DFT results

Compound  Space group  System  Method  Remark  Result
Cr4ZnGaN2  #187  -  r2SCAN meta-GGA  -  largest sphere-integrated spin magnetisation 2.39 Bohr magnetons; energy of the lowest competing magnetic order relative to the lowest altermagnetic order -156 meV per magnetic atom
double perovskite La2MgSnO6  -  -  r2SCAN meta-GGA  -  G-modulus 78 GPa; Young's modulus 198 GPa
TiTa2Fe3  #123  -  r2SCAN meta-GGA  -  Ta–Fe nearest-neighbor distance 2.62 Å; Ti–Fe nearest-neighbor distance 2.62 Å
PtO2  R-3m  -  r2SCAN+rVV10  -  exfoliation energy normalised by in-plane area 13.5 meV/Å^2; exfoliation energy 38 meV/atom; exfoliation energy relative to a lower-energy bulk stacking 30.0 meV/Å^2
C2H6Cl5SeTa  Cmc21  -  PET-MAD-S 1.6+D3(BJ) (machine-learned potential)  -  average volume per atom 17.4 Å^3/atom
CaMnBi2  #129  dilute Pd impurity  r2SCAN+rVV10  it replaces Mn; with a chemical potential of -0.15 eV for the replaced atom  heat of solution with respect to the pure elemental solute -0.26 eV
ordered Sc0.75In0.25N  #221  -  optB86b-vdW  -  average volume per atom 11.7 Å^3/atom
SrSnTi2O6  #146  -  v2-sregTM  -  hole effective mass (harmonic mean over directions) 1.015 mₑ
CaLiZrIn  F-43m  -  optB88-vdW  -  B0 50 GPa
Si(001) covered by Ti5Si3, with Sr segregated at the interface  -  -  r2SCAN meta-GGA  -  interfacial energy 0.83 J/m²
PtCoO2(01-12)/ZnSiAs2(101)  -  -  r2SCAN+rVV10  -  shortest interfacial contact distance 1.93 Å; interface dipole potential 0.47 eV
Co2Ir  #12  -  r2SCAN meta-GGA  -  second-order elastic constant C11 373 GPa; second-order elastic constant C12 193 GPa; second-order elastic constant C13 132 GPa; second-order elastic constant C22 327 GPa; second-order elastic constant C23 181 GPa; second-order elastic constant C33 375 GPa
Bi7Al16TaSe32  #79  -  HSEsol  the magnetic order is undecided  magnetic moment 0.04 μB/atom
Ba2Pd8P  #38  -  r2SCAN meta-GGA  -  ⟨V_Bader⟩(Ba) 23.2 Å3; ⟨V_Bader⟩(Pd) 19.0 Å3; ⟨V_Bader⟩(P) 15.6 Å3
Ag4ZnGa2  #71  -  r2SCAN meta-GGA  -  ΔEf 0.02 eV per atom
Cs2NaRhBr6  #164  -  r2SCAN+rVV10  -  valence-band separation Ev1 − Ev2 0.00 eV
Ca5In2Sb6  #55  -  r2SCAN+rVV10  -  average volume per atom 30.2 Å^3/atom
AlPSiS  #156  isolated sheet, layer number N = 1  rVV10  -  hole effective mass (harmonic mean over directions) 2.336 mₑ
SbAs  #186  -  HSE06 hybrid DFT  -  magnetic moment 0.00 μB/atom
MgPtGa  I4mm  -  PET-OMat-S (machine-learned potential)  -  average volume per atom 16.3 Å^3/atom
Ti2AlC(0001)/Ga2AsP(112) [zincblende (110)]  -  -  r2SCAN+rVV10  this method failed a lab check: work of separation  work of separation per unit area 3.27 J/m²
CdZn3Te4  P-43m  electrons  r2SCAN with spin–orbit coupling  -  maximum PF/τ at room temperature 1.3 ×10¹⁰ W/(m K² s); maximum PF/τ at 600 K 7.5 ×10¹⁰ W/(m K² s); maximum PF/τ at 900 K 23 ×10¹⁰ W/(m K² s)
Rb2Se5  #19  (001)-oriented surface, outermost layer Rb, subsurface Se  r2SCAN+rVV10  -  average surface stress (fxx + fyy)/2 (positive in tension) 0.2 N/m
Mn4AlGeC2  #187  -  r2SCAN meta-GGA  -  magnetic moment 0.00 μB/atom